Sc2Ti2CdSb [I4mm]
functional: DFT (LDA)
total magnetic moment per atom: 0.00 μB/atom

Nb2RuIrO8 [No. 44]
functional: sX-LDA
total magnetic moment per atom: 0.08 μB/atom